{"formula": "RhSbO4", "sg": "Pnc2", "xc": "DFT-r2SCAN", "hole mass along the b-axis [m₀]": 1.6, "hole mass parallel to the c-axis [m₀]": 2.3, "hole effective mass along a [m₀]": 6.4}
{"formula": "C17H12MnNO4", "sg": "P-1", "xc": "r2SCAN+rVV10", "hole eff. mass (3° from c) [m₀]": 14}
{"formula": "Li5GeP3", "sg": "P2_1/c", "xc": "DFT-r2SCAN", "hole mass along the b-axis [m₀]": 0.39, "hole mass 6° off the bc-plane normal [m₀]": 1.2, "hole eff. mass (6° from c) [m₀]": 1.9}
{"formula": "NiAu2AlO6", "sg": "C2/c", "xc": "r2SCAN+U", "hole mass along the b-axis [m₀]": 1.3, "hole eff. mass (3° from c) [m₀]": 3.5, "hole mass 3° off the bc-plane normal [m₀]": 9.8}
{"formula": "Cs3PbCd2Br9", "sg": "P-3m1", "xc": "r2SCAN+rVV10", "hole effective mass in the ab plane [m₀]": 0.65, "hole mass parallel to the c-axis [m₀]": 0.73}
{"formula": "Cs2LiBaBr5", "sg": "Cmc2_1", "xc": "r2SCAN+rVV10", "hole effective mass along a [m₀]": 8.8, "hole mass parallel to the c-axis [m₀]": 12, "hole mass along the b-axis [m₀]": 24}
{"formula": "Rb2Ag2ZrS4", "sg": "C222", "xc": "r2SCAN+rVV10", "hole effective mass along a [m₀]": 0.61, "hole mass parallel to the c-axis [m₀]": 0.67, "hole mass along the b-axis [m₀]": 38}
{"formula": "ordered Mg0.5Zn0.5F2", "sg": "Pnc2", "xc": "DFT-r2SCAN", "hole mass parallel to the c-axis [m₀]": 1.3, "hole mass along the b-axis [m₀]": 3.8}
{"formula": "C3H16N6O2S3", "sg": "C2/c", "xc": "r2SCAN+rVV10", "hole mass along the b-axis [m₀]": 15, "hole effective mass along a [m₀]": 16}
{"formula": "C7H11NO4", "sg": "P2_1", "xc": "r2SCAN+rVV10", "hole effective mass along a direction 20° from [101] [m₀]": 1.8, "hole mass along the b-axis [m₀]": 7.4, "hole effective mass along a direction 11° from [10−1] [m₀]": 14}
{"formula": "Li2SrHfF8", "sg": "I-4", "xc": "DFT-r2SCAN", "hole effective mass in the ab plane [m₀]": 28, "hole mass parallel to the c-axis [m₀]": 23}
{"formula": "Li4WO5", "sg": "P-1", "xc": "DFT-r2SCAN", "hole mass 46° off the bc-plane normal [m₀]": 2.5, "hole mass 44° off the bc-plane normal [m₀]": 4.2, "effective hole mass along a direction tilted 37° from the normal to the a–b plane [m₀]": 8.1}
{"formula": "C5H5CdIN6O", "sg": "P2_1/c", "xc": "r2SCAN+rVV10", "hole mass along the b-axis [m₀]": 6.5}
{"formula": "Ta3SeBr7", "sg": "P3m1", "xc": "r2SCAN+rVV10", "hole effective mass in the ab plane [m₀]": 6.5, "hole mass parallel to the c-axis [m₀]": 6.6}
{"formula": "K2Zn3O4", "sg": "C2/c", "xc": "DFT-r2SCAN", "hole mass along the b-axis [m₀]": 2.2, "effective hole mass along a direction tilted 6° from the normal to the a–b plane [m₀]": 2.8, "mh at 6° to [100] [m₀]": 3.2}
{"formula": "RaSr2(PO4)2", "sg": "R-3m", "xc": "DFT-r2SCAN", "hole effective mass in the ab plane [m₀]": 3.5, "hole mass parallel to the c-axis [m₀]": 12}